Calculated properties

crystal  symmetry  theory  remark  result
triclinic (O<sub>2</sub>)BiF<sub>6</sub>  P-1  HSE06  -  theoretical minimum direct energy gap 2.96 eV; theoretical band gap with SOC 2.96 eV
orthorhombic thulium copper sulfide TmCuS<sub>2</sub>  Pnma  HSE06  4f levels left out  theoretical minimum direct energy gap 2.75 eV; theoretical band gap with SOC 2.64 eV
monoclinic platinum titanium sulfide PtTiS<sub>4</sub>  P2/m  r2SCAN+rVV10  -  theoretical minimum direct energy gap 0.79 eV; theoretical band gap with SOC 0.67 eV
LiZnF3  R3c  HSE06  -  theoretical minimum direct energy gap 7.03 eV